Simulation summary

## Sc2ZrIn (P4/mmm), +1% biaxial strain in the (001) plane
PET-OMAD-S (machine-learned potential) results
remark: doubtful: it relaxed to a cell whose proportions differ from the given one's by over 8%
lowest optical-branch frequency at the BZ center (negative for an imaginary mode): 95.71 cm-1

## NiPt6Cu (C2/m)
r2SCAN results
Ni 3d orbital occupancy per atom: 8.7
nickel 3d band centre (filled states only, Fermi level at zero): -2.17 eV
Pt 5d orbital occupancy per atom: 9.0
platinum 5d band centre (filled states only, Fermi level at zero): -3.52 eV
Cu 3d orbital occupancy per atom: 9.7
copper 3d band centre (filled states only, Fermi level at zero): -2.41 eV

## Cs3AlP2 (P21/c)
HSE06 results
calculated lowest direct bandgap: 1.83 eV
calculated band gap including spin-orbit coupling: 1.81 eV

## α-bismuth tetratitanate, F substitutional on O (F_O), Wyckoff site 8f, x = 0.18, y = 0.26, z = 0.72, optimal growth conditions for forming this defect
r²SCAN with HSE06 band edges results
remark: further charges may be stable
defect formation energy ΔHD,q (q = +1, EF = EV): -2.25 eV
defect formation energy ΔHD,q (q = 0, EF = EV): 1.29 eV

## chalcopyrite magnesium silicon phosphide
r2SCAN results
shear modulus: 37.7 GPa
Young's modulus: 97.5 GPa
Poisson's ratio ν: 0.29
ρ: 2.28 g/cm³
bulk modulus: 78.1 GPa
AU: 1.3
observed: density 2.29 g/cm³ (chalcopyrite, from lattice constants)

## CaPd2Al9 (I41/amd)
r2SCAN results
Pd 4d orbital occupancy per atom: 9.3
palladium 4d band centre (filled states only, Fermi level at zero): -4.71 eV
Al 3p orbital occupancy per atom: 2.3
aluminum 3p band centre (filled states only, Fermi level at zero): -4.21 eV

## Dy3InC (Pm-3m), mobile holes (h⁺)
r²SCAN with spin–orbit coupling results
remark: The undoped crystal's own electrons and holes change the coefficient by 10 μV/K or more up to 10²⁰ per cm³ at 300 K, up to 10²⁰ at 600 K and up to 10²¹ at 900 K, and the second set's often at heavier doping and lower temperature too. Those values, of which some even have their sign reversed, hang on the overlap, and on giving electrons and holes the same relaxation time. r2SCAN can close a real gap. In the DFT code and without spin-orbit coupling, HSE06 gives these bands no gap
600 K Seebeck coefficient when doped to 1e+18 carriers per cubic centimeter: -33 uV/K
600 K Seebeck coefficient when doped to 1e+19 carriers per cubic centimeter: -30 uV/K
600 K Seebeck coefficient when doped to 1e+20 carriers per cubic centimeter: 1 uV/K
600 K Seebeck coefficient when doped to 1e+21 carriers per cubic centimeter: 96 uV/K

## WReS3Te (P3m1), +1.12% shear strain between [0001] and [1-100]
r²SCAN+D3(BJ) results
mean nearest-neighbor separation: 2.452 angstrom
distance from sulfur to the closest atom in its first coordination shell: 2.346 angstrom
longest S–X distance (X = first-shell neighbor): 2.412 angstrom

## amorphous lanthanum yttrium barium silicon oxynitride (La0.55Y0.17Ba0.14Si0.14O0.689N0.541)
r2SCAN results
remark: a learned potential made the glass
DC dielectric constant: 23.258

## NbMoN (Pmn21)
PET-OMAD-S (machine-learned potential) results
remark: without LO-TO splitting
highest-frequency Γ mode without LO–TO splitting: 599 cm-1

## K2LiGaF6 (Fm-3m), F monovacancy (V_F), Δμ at the growth limit of lowest defect ΔHf
r²SCAN with HSE06 band edges results
defect formation energy ΔHD,q (q = +1, EF = EV): -4.53 eV
defect formation energy ΔHD,q (q = 0, EF = EV): 1.66 eV
defect formation energy ΔHD,q (q = -1, EF = EV): 8.29 eV

## Sc3Pd2 (P4/mmm)
r2SCAN results
stiffness coefficient c11: 150 GPa
stiffness coefficient c12: 71.5 GPa
stiffness coefficient c13: 69.5 GPa
stiffness coefficient c33: 139 GPa
stiffness coefficient c44: 44.8 GPa
stiffness coefficient c66: 37.7 GPa